Simulation summary

formula  space group  system  functional  remark  result
V2RhAl2  I4/mmm  -  r2SCAN  -  unscreened Drude plasma energy 4.02 eV; lowest principal unscreened plasma frequency 2.73 eV; position of the lowest plasmon resonance 18.84 eV; solar absorptance α_s (opaque) 48 %; visible light transmission (VLT) through a 10 nm film 24 %; energy width ΔE of the hyperbolic window 0.00 eV
ScNiRhAu  Pmmm  -  r2SCAN  -  Au 5d PDOS per atom integrated over occupied states 9.5; normalized first moment of the occupied Au 5d projected density of states about E_F -5.21 eV
AlTaO4(010) (Pbcn) with a Ni2In3(01-11) (P-3m1) overlayer  -  -  r²SCAN+rVV10 with HSE06 band edges  this method failed a lab check: a barrier's change between two metals on one substrate  n-type SBH 1.14 eV; p-type SBH 3.85 eV
Ni2RhIr3  C2/c  -  r2SCAN  -  Ni-3d N(E_F) per eV per Ni atom 1.18; Rh-4d N(E_F) per eV per Rh atom 1.07; Ir-5d N(E_F) per eV per Ir atom 0.92
C12H17NO3S  P-1  -  r²SCAN+rVV10  -  bandgap pressure coefficient α_P -45.7 meV/GPa; calculated V(dE_g/dV) 0.54 eV; calculated direct band gap deformation potential ∂E_g,dir/∂ln V 0.56 eV; hydrostatic bulk modulus 11.8 GPa
C19H10O3  P-1  -  r²SCAN+rVV10  -  electron band mass 8.50 m₀
ordered Sc0.5Al0.5N  Pmc2_1  Sc-site Fe (Fe_Sc)  r²SCAN with HSE06 band edges  -  zero-phonon transition energy for hole capture by the q = -1 defect 2.97 eV; reorganisation energy λ for hole capture by a centre of charge -1 0.57 eV; mean phonon energy ħω for hole capture at q = -1 73 meV; lower bound on the HR factor for hole capture at charge -1 7.9; classical NMP hole-capture barrier (initial charge state -1) 2.50 eV; luminescence band maximum for radiative capture of a hole by the defect with charge -1 2.40 eV
Mg6IrAu5  Cmmm  -  r2SCAN  -  bulk resistivity times mean free path along the axis where the product is largest 12.1 ×10⁻¹⁶ Ω m²
Sn2ScSbS5  R3m  -  SOGGA  -  density of states N(E) averaged over approximately E_F ± 0.2 eV 0.104 states/eV per atom
Mg2Lu3In  Cmmm  -  PBEsol  -  density of states N(E) averaged over approximately E_F ± 0.2 eV 0.814 states/eV per atom
melt-quenched amorphous HfO2-Al2O3-La2O3-TiO2 (25 mol% TiO2, 16.4 mol% Al2O3 and 15.1 mol% La2O3, balance HfO2)  -  -  r²SCAN+rVV10  a learned potential made the glass  minimum thermal conductivity at room temperature (Cahill-Pohl model) 0.93 W/(m·K); high-temperature amorphous limit of thermal conductivity (Cahill–Pohl) 1.0 W/(m·K); longitudinal elastic wave speed 5.05 km/s; transverse sound velocity 2.61 km/s
Sc2RuNi  P4/mmm  -  SevenNet-0 (machine-learned potential)  -  frequency of the lowest Γ-point optical mode (negative values denote imaginary frequencies) 65.13 cm-1
Pt14CuGe  Cmmm  -  r2SCAN  -  unscreened Drude plasma energy 6.60 eV; lowest principal unscreened plasma frequency 5.83 eV; position of the lowest plasmon resonance 21.58 eV; quasi-static Q_LSPR (−ε_1/ε_2) at 633 nm 1.0; solar absorptance α_s (opaque) 22 %; visible light transmission (VLT) through a 10 nm film 21 %
WPtCuZn  F-43m  -  HSE06  -  frequency of the lowest Γ-point optical mode (negative values denote imaginary frequencies) 112.1 cm-1
crystalline NbTi on amorphous ZrO2  -  -  r²SCAN with HSE06 band edges  a learned potential made the glass; doubtful  p-type SBH 4.16 eV
C4H6NiO6  P2_1/c  -  r²SCAN+U+rVV10  -  convex hull distance ΔE_hull 146 meV/atom; theoretical density 2.38 g/cm³
Er2In2S  R-3m  -  SevenNet-l3i5 (machine-learned potential)  -  frequency of the lowest Γ-point optical mode (negative values denote imaginary frequencies) 43.60 cm-1
brownmillerite Ca2MnFeO5  -  -  r²SCAN+U  -  maximum phonon wavenumber 764 cm-1; mean phonon frequency 332 cm-1; Debye temperature from the first moment of the phonon density of states 637 K; largest phonon DOS gap 28 cm-1; zero-point energy 61.7 meV/atom; c_v at 298 K 0.657 J/(g K)
TlBC4N4  I41/a  -  r2SCAN  -  zz component of the C electric-field-gradient tensor in its principal axis system -4.85 ×10²¹ V/m²; η_Q(C) 0.03; zz component of the N electric-field-gradient tensor in its principal axis system -8.63 ×10²¹ V/m²; η_Q(N) 0.03; absolute value of eQV_zz/h at the nitrogen nucleus 4.27 MHz; highest NQR transition frequency for N 3.23 MHz
C3H7NO2Te  P212121  -  HSE12s  -  calculated band gap E_g 4.5 eV
AgScTe3  P2_1/m  -  r²SCAN+rVV10  -  nearest-neighbour Te–Te distance 2.78 Å; NN Ag–Te separation 2.79 Å; NN Sc–Te separation 2.94 Å
Sc2ZrO  Cmmm  -  HSE06  -  density of states N(E) averaged over approximately E_F ± 0.4 eV 0.633 states/eV per atom; shear modulus (VRH average) 65.99 GPa; Young's modulus (Voigt–Reuss–Hill average) 163.2 GPa; polycrystalline Poisson's ratio ν (Hill average) 0.236; polycrystalline longitudinal elastic wave velocity v_l 6.427 km/s; transverse wave speed c_T in a polycrystalline solid 3.776 km/s
CaMg2Au2  I4/mmm  -  r2SCAN  -  E_f -0.6 eV per atom
Ti2RhGa2  P4/mbm  -  r2SCAN  -  plasma energy 2.83 eV; RMS Fermi velocity 2.60 ×10⁵ m/s; interconnect figure of merit ρλ 17.1 ×10⁻¹⁶ Ω m²; smallest principal plasma frequency 2.29 eV; maximum plasma energy ħω_p 3.68 eV; resistivity × MFP along the best axis 11.7 ×10⁻¹⁶ Ω m²